Cs3Ca2PbF9 in P-3m1
functional: HSE06 hybrid DFT
calculated smallest valence-to-conduction band separation at the same k-point: 6.73 eV
calculated band gap including spin-orbit coupling: 5.84 eV
calculated minimum vertical band gap in the presence of SOC: 5.92 eV

PdRh2B2 in Cc, #9
functional: r2SCAN meta-GGA
product of resistivity and electron mean free path along the least favourable axis: 22.6 ×10⁻¹⁶ Ω m²